Simulation summary

formula  symmetry  functional  result
Ga3NPAs  Imm2  PET-OMAD-S (machine-learned potential)  volume of the conventional unit cell 210.6 Å³; number of formula units Z 2; volume per atom 17.55 Å³
Ca5Ga2As6  Pbam, No. 55  HSE06  volume of the conventional unit cell (Z = 2) 624.8 Å³
HfSiO4  P21, No. 4  r2SCAN  cell volume 483.2 Å³; number of atoms in the cell 24
Zr2C  P-3m1, No. 164  BEEF-vdW  volume of the conventional unit cell 52.08 Å³; number of formula units Z 1; volume per atom 17.36 Å³